Computed values

Within HSE03, In3AlGaN2As3 (space group No. 8) (remark: doubtful: it includes the strain energy of another functional's geometry) is found to have a formation energy referenced to the Cm phases of In3Al2N2As3 and In3Ga2N2As3 of -15.75 meV per atom.